Calculated properties

rhombohedral Pd6PtGe2 [R-3m, rhombohedral] was studied in r2SCAN, where its interband ε_2 averaged over 800–2500 nm equals 44.
A Te-on-Sc antisite (Te_Sc) in monoclinic ScVTe2O8 [P21/c, monoclinic] (in the growth that favours it most) was studied in r2SCAN+rVV10 with HSE06 band edges, where its formation energy at the VBM for charge state +3 equals -4.94 eV, its formation energy at the VBM for charge state +2 equals -3.06 eV, its formation energy at the VBM for charge state +1 equals -1.57 eV and its formation energy at the VBM for charge state 0 equals 1.41 eV.